Calculations on Ti₅Re₃ (Pmm2, orthorhombic) with HSEsol yield a conventional cell volume (8 atoms) of 122.7 Å³.